Computed values

We ran HSE06 on C12H4O2S5 (P-1) and found that its calculated bandgap is 1.93 eV.

When SeO₂ (Pmc2₁) (-1.5% equibiaxial strain in (100)) is calculated with HSE06+D3, the E_onset (α = 10 μm⁻¹) is 5.680 eV, the reflectivity at 589 nm is 10.15 %, the RI at 589 nm is 1.935, the imaginary part of the refractive index at 589 nm is 0.000, the RI at 193 nm is 2.460 and the imaginary part of the refractive index at 193 nm is 0.907. When unstrained SeO2 (P42/mbc) is measured, the refractive index is 1.76 (at 589 nm).

When holes in La₂BiCuS₅ (Pnma) is calculated with r²SCAN + spin-orbit coupling (remark: The undoped crystal's own electrons and holes change the coefficient by 10 μV/K or more up to 10¹⁸ per cm³ at 900 K, and the second set's often at heavier doping and lower temperature too. Those values hang on the gap, and on giving electrons and holes the same relaxation time. r2SCAN usually makes a gap too narrow. HSE06 gives these bands a gap of 1.56 eV), the 300 K Seebeck coefficient when doped to 1e+18 carriers per cubic centimeter is 550 uV/K, the 300 K Seebeck coefficient when doped to 1e+19 carriers per cubic centimeter is 356 uV/K, the 300 K Seebeck coefficient when doped to 1e+20 carriers per cubic centimeter is 194 uV/K and the 300 K Seebeck coefficient when doped to 1e+21 carriers per cubic centimeter is 110 uV/K.

When Ba₆Zn₂HgIn₃ (Immm) is calculated with HSE06, the calculated bandgap is 0.00 eV.

When K0.5Ag0.5TaO3/La0.5Bi0.5Ga0.75Sc0.25O3 on AgNbO3(001) is calculated with a dielectric-dependent hybrid + spin-orbit coupling (remark: this method failed a lab check: barrier for electrons), the conduction band offset of La₀.₅Bi₀.₅Ga₀.₇₅Sc₀.₂₅O₃ with respect to K₀.₅Ag₀.₅TaO₃ is 0.880 eV.

We ran r2SCAN on Mg4Pd5Sn6 (R3m) and found that its nearest-neighbour Mg–Pd distance is 2.68 Å and its nearest-neighbour Pd–Sn distance is 2.69 Å.

We ran r²SCAN with HSE06 band edges on La_Ca in Ca₄Ta₂O₉ (P2₁/c) (4e site, x = 0.29, y = 0.5, z = 0.77, in the growth limit that most favours the defect) (remark: further charges may be stable) and found that its defect formation energy ΔHD,q (q = +1, EF = EV) is -4.22 eV and its defect formation energy ΔHD,q (q = 0, EF = EV) is 0.68 eV.

We ran r²SCAN+rVV10 on glassy niobium hafnium tellurium oxide (Nb₀.₆Hf₀.₃₃Te₀.₀₇O₂.₃) (remark: a learned potential made the glass) and found that its density ρ is 5.91 g cm⁻³.

We ran r²SCAN+rVV10 on K₂OsO₂Br₄ (I4/mmm) and found that its principal EFG component Vzz at the K site is -0.21 ×10²¹ V/m², its EFG asymmetry (K) is 0.00, its magnitude of the K quadrupole coupling constant is 0.306 MHz, its highest NQR transition frequency for K is 0.153 MHz, its principal EFG component Vzz at the O site is -9.47 ×10²¹ V/m² and its EFG asymmetry (O) is 0.00.

We ran r²SCAN+rVV10 on the 237Np Mössbauer parameters of Na₂Sc₂NpSe₆ (C2/m) and found that its δ(Np) relative to NpAl₂ is -2 mm/s.

When Nb₄VGe₃ (I4/mcm) is calculated with r2SCAN, the elastic tensor component C11 is 349 GPa, the elastic tensor component C12 is 123 GPa, the elastic tensor component C13 is 94.1 GPa, the elastic tensor component C33 is 342 GPa, the elastic tensor component C44 is 87.5 GPa and the elastic tensor component C66 is 126 GPa.

When 3R-NbSe2 (R3m) (+1% biaxial strain in the (0001) plane) is calculated with BEEF-vdW, the density of states within about 0.2 eV of the Fermi energy is 1.004 states/eV per atom, the avg. Fermi velocity vF is 2.061 10⁵ m/s, the strain energy Es is 2.305 meV atom⁻¹ and the ⟨σ∥⟩ (tension positive) is 1.631 GPa.

When Mn3Ni4Sn (R-3m) is calculated with r2SCAN, the density of states at the Fermi energy including spin-orbit interaction is 0.43 per eV per atom.

We ran r2SCAN on Rh₂VSn (I4/mmm) and found that its unscreened Drude ħω_p is 1.65 eV, its minimum principal-axis bare plasma energy ħω_p,min is 1.39 eV, its fraction of incident sunlight absorbed by an opaque specimen is 43 %, its visible light transmittance of a 10 nm film is 23 % and its average imaginary part of the interband relative permittivity (800–2500 nm) is 41.

When Al₂(AsO₄)(OH)₃ (C2/m) is calculated with r2SCAN, the calculated bandgap is 5.09 eV.

When the junction between K₀.₅Ag₀.₅Ta₀.₂₅Nb₀.₇₅O₃ and Sr₀.₅Pb₀.₅ZrO₃ on a (001) CaZr₀.₅Hf₀.₅O₃ substrate is calculated with a dielectric-dependent hybrid + spin-orbit coupling (remark: this method failed a lab check: barrier for electrons), the conduction band offset of Sr₀.₅Pb₀.₅ZrO₃ with respect to K₀.₅Ag₀.₅Ta₀.₂₅Nb₀.₇₅O₃ is 1.869 eV.

We ran r²SCAN with HSE06 band edges on the largely disordered MgZr–a-HfO₂ interface, interfacial oxygen 4.5 nm⁻² (remark: a learned potential made the glass; doubtful) and found that its hole injection barrier is 4.50 eV.

We ran r2SCAN on SnF₃ (P4₂/mcm) and found that its mean Bader charge on tin atoms is 2.30 e and its mean Bader charge on fluorine atoms is -0.77 e.

We ran r2SCAN on Ba₄Cd₃Tl (I4/mmm) and found that its intraband plasma frequency is 3.41 eV, its rms Fermi velocity ⟨v_F²⟩^(1/2) is 5.00 ×10⁵ m/s, its ρλ is 22.4 ×10⁻¹⁶ Ω m², its lowest plasma frequency ωp is 3.40 eV, its max. plasma freq. is 3.42 eV and its electrical resistivity times electron mean free path (ρ·λ) for transport along the best axis is 22.1 ×10⁻¹⁶ Ω m².

We ran r²SCAN+rVV10 shifted to the HSE06 gap on K₆PuBr₈ (R3̄) and found that its index of refraction at 589 nm for light polarized perpendicular to the c-axis is 1.87 and its n (E ∥ c, λ = 589 nm) is 1.90.

We ran r²SCAN+rVV10 on MgAsS₃ (C2/m) and found that its me* along a is 0.46 m0, its electron effective mass me* along the b direction is 0.46 m0 and its electron effective mass perpendicular to the ab plane is 5.7 m0.

We ran r²SCAN+rVV10 with HSE06 band edges on V_H in C₂H₉BKN (P2₁/c) (on the 4e position, fractional coordinates 0.1, 0.54, 0.23) (remark: further charges may be stable) and found that its ZPL (e⁻ capture at q = +1) is 2.59 eV, its reorganization energy for electron capture by the q = +1 defect is 0.87 eV, its average phonon energy ⟨ħω⟩ for electron trapping at a defect of charge +1 is 79 meV, its lower-bound estimate of the Huang–Rhys parameter S for electron trapping in charge state +1 is 11.0, its classical activation energy for non-radiative electron capture by a centre of charge +1 is 0.85 eV and its vertical emission energy for radiative electron capture by the +1 state is 1.72 eV.

When TaRu3 (I4/mmm) is calculated with r2SCAN, the resistivity at 300 K with current parallel to a is 20 uOhm cm and the c-axis resistivity at 300 K is 26 uOhm cm.

We ran r2SCAN on ScNbPd₂Sn₂ (Pmn2₁) (temp. 600 K) and found that its intragrain lattice thermal conductivity along a for a grain size of 100 nm is 3.5 W/m-K, its lattice thermal conductivity κL of an individual 100 nm crystallite along the b axis is 2.9 W/m-K and its intragranular κ_lat along the c axis (grain size 100 nm) is 3.4 W/m-K.